DFT results

## Pt (001) coating on PdCoO$_{2}$ (01$\bar{1}$1)
r2SCAN+rVV10 results
ideal work of separation (W$_{sep}$): 2.37 J m-2
work of adhesion (lesser of the work of separation and twice the metal surface energy): 2.37 J m-2
wetting angle θ: 93 degrees
vertical distance across the interface: 1.41 angstrom

## TeO3 (space group R-3c), As on Te's site
r2SCAN with HSE06 band edges results
number of unpaired electrons in the +2 charge state: 1
number of unpaired electrons in the +1 charge state: 0.00
number of unpaired electrons in the 0 charge state: 1
number of unpaired electrons in the -1 charge state: 0.00

## TiPdGe (space group P$\bar{6}$2m)
r2SCAN results
ε$_{2}$^inter(0.5 eV): 66
ε$_{2}$^inter(0.75 eV): 44
ε$_{2}$^inter(1 eV): 31
ε$_{2}$^inter(1.25 eV): 29
ε$_{2}$^inter(1.5 eV): 31
ε$_{2}$^inter(2 eV): 17

## Ba$_{3}$As$_{14}$ (space group P2$_{1}$/c), Se incorporated on the As sublattice (SeAs), reduced coordinates (0.39, 0.56, 0.82), position 4e
r2SCAN+rVV10 with HSE06 band edges results
zero-phonon line (ZPL) for hole capture at q = 0: 1.00 eV
reorganization energy for hole capture by the q = 0 defect: 0.43 eV
⟨ħω⟩ (h⁺ capture, initial q = 0): 10 meV
lower limit on the Huang–Rhys factor for hole capture by a center of charge 0: 44.9
classical activation barrier to radiationless hole capture at a centre of charge 0: 0.19 eV
PL band maximum ħω_max for radiative capture of a VBM hole in charge state 0: 0.57 eV

## MnFe3Ga4 (space group R3)
PET-OMat-S (machine-learned potential) results
lowest zone-center optical phonon frequency (negative if imaginary): 79.17 cm-1

## AgTiTeO$_{6}$ (space group C2/c), at T = 600 K
r2SCAN results
lattice heat conductivity: 3.1 W/m·K
monoisotopic lattice thermal conductivity: 3.2 W/m·K
phonon thermal conductivity for a grain size of 100 nm: 2.6 W/m·K
phonon thermal diffusivity D$_{ph}$: 1.0 mm²/s
heat capacity at constant volume (C$_{v}$): 3.07 MJ/(m³ K)
heat-capacity-weighted anharmonic phonon linewidth as a percentage of frequency: 3.6

## CuTaS2 (space group P63/mmc)
HSE06 results
theoretical E$_{g}$^dir: 1.25 eV
theoretical SOC-corrected band gap: 0.14 eV
theoretical minimum direct band gap with spin-orbit coupling: 1.22 eV

## TlSb$_{4}$F$_{13}$ (space group I$\bar{4}$)
r2SCAN results
n$_{o}$: 1.652
n (E ∥ c): 1.680

## Ni2GaAl (space group P4/mmm)
r2SCAN results
lightness (L*): 67
CIE a*: -1
b* coordinate in CIELAB colour space: -10
metric chroma C*$_{ab}$: 10

## monoclinic HfO$_{2}$ (space group P2$_{1}$/c), Ti-N pair (TiHf–NO)
PBE0 results
metastable E(1+/2+) - E$_{VBM}$: 2.31 eV

## amorphous Sr0.7Ti0.3O1.3 on 3C-SiC
r2SCAN with hybrid band edges results
remark: a learned potential made the glass; this method failed its lab check
ΔE$_{c}$ (Sr$_{0.7}$Ti$_{0.3}$O$_{1.3}$ relative to 3C-SiC): 2.856 eV
ΔE$_{v}$ (3C-SiC relative to Sr$_{0.7}$Ti$_{0.3}$O$_{1.3}$): 0.379 eV

## AgCu2PS4 (space group I-42m), interstitial Ag
r2SCAN with HSE06 band edges results
remark: further charges may be stable
E(1-/1+) - E$_{VBM}$: 1.82 eV
E$_{CBM}$ - E(1-/1+): 0.71 eV